Calculated properties

Formula  Symmetry  Method  Result
Hf2Ag  I4/mmm  PBE  cell volume (Z = 2) 124.4 Å³; volume per atom 20.73 Å³
LiNbI2Br4  #5  HSEsol  unit-cell volume (16 atoms) 526.9 Å³
TaAu  #67  PBEsol  conventional cell volume (8 atoms) 137.7 Å³
CaMgO2  #129  MS2  conventional cell volume (Z = 2) 101.6 Å³
VGa3  #139  r²SCAN+D3(BJ)-ATM  volume of the unit cell 113.7 Å³; number of formula units Z 2
D019 Ti3Ga  #194  r2SCAN  unit cell volume (8 atoms) 129.3 Å³; volume per atom 16.16 Å³
CNb2  #164  PET-MAD-S 1.6 (machine-learned potential)  cell volume V (Z = 1) 42.54 Å³
GaAl3P3Sb  #38  PET-OMat-S (machine-learned potential)  cell volume (16 atoms) 366.6 Å³